| compound | symmetry | functional | result |
|---|---|---|---|
| RhRu2Ta3 | P4/mmm, no. 123 | r²SCAN | interband ε2 (3 eV) 24; interband ε2 (5 eV) 15 |
| Ru3Y2Zr | Cmmm, no. 65 | r²SCAN | interband ε2 (3 eV) 13; interband ε2 (5 eV) 11 |
| TaNb3Ru2 | Cmmm | r²SCAN | interband ε2 (3 eV) 22; interband ε2 (5 eV) 17 |
| Nb11W | Immm, no. 71 | r²SCAN | interband ε2 (0.5 eV) 71; interband ε2 (0.75 eV) 19; interband ε2 (1 eV) 12; interband ε2 (1.25 eV) 13; interband ε2 (1.5 eV) 15; interband ε2 (2 eV) 20 |
| IrSiZn2 | P63/mmc, no. 194 | r²SCAN | interband ε2 (3 eV) 11; interband ε2 (5 eV) 9.9 |
| YNiZnSi2 | I-4m2 | r²SCAN | interband ε2 (0.5 eV) 3.7; interband ε2 (0.75 eV) 45; interband ε2 (1 eV) 27; interband ε2 (1.25 eV) 19; interband ε2 (1.5 eV) 25; interband ε2 (2 eV) 15 |
| Ba2GePt2 | C2/c, no. 15 | r²SCAN | interband ε2 (3 eV) 8.7; interband ε2 (5 eV) 6.8 |
| BaNi2Si | Pmmn, no. 59 | r²SCAN | interband ε2 (0.5 eV) 15; interband ε2 (0.75 eV) 19; interband ε2 (1 eV) 24; interband ε2 (1.25 eV) 23; interband ε2 (1.5 eV) 20; interband ε2 (2 eV) 16 |
| GeRh2Zn2 | P4/mbm, no. 127 | r²SCAN | interband ε2 (3 eV) 14; interband ε2 (5 eV) 9.4 |
| C2SSc4Sn | P-6m2, no. 187 | r²SCAN | interband ε2 (3 eV) 8.7; interband ε2 (5 eV) 8.4 |
| AlNb2V3 | P63/mmc, no. 194 | r²SCAN | interband ε2 (0.5 eV) 93; interband ε2 (0.75 eV) 64; interband ε2 (1 eV) 54; interband ε2 (1.25 eV) 39; interband ε2 (1.5 eV) 31; interband ε2 (2 eV) 26 |
| AlZr | P4/mmm, no. 123 | r²SCAN | interband ε2 (0.5 eV) 28; interband ε2 (0.75 eV) 32; interband ε2 (1 eV) 20; interband ε2 (1.25 eV) 17; interband ε2 (1.5 eV) 17; interband ε2 (2 eV) 16 |
| AlBa2Sn4Zn3 | P-4m2, no. 115 | r²SCAN | interband ε2 (0.5 eV) 24; interband ε2 (0.75 eV) 18; interband ε2 (1 eV) 18; interband ε2 (1.25 eV) 18; interband ε2 (1.5 eV) 19; interband ε2 (2 eV) 25 |
| AgBa2Se3 | Cmcm, no. 63 | r2SCAN+rVV10 | interband ε2 (3 eV) 0.94; interband ε2 (5 eV) 5.7 |
| CaPt7Bi2P2 | I4/mmm | r²SCAN | interband ε2 (0.5 eV) 67; interband ε2 (0.75 eV) 37; interband ε2 (1 eV) 42; interband ε2 (1.25 eV) 41; interband ε2 (1.5 eV) 34; interband ε2 (2 eV) 25 |
| Nb14TaZn | P4/mmm, no. 123 | r²SCAN | interband ε2 (3 eV) 18; interband ε2 (5 eV) 18 |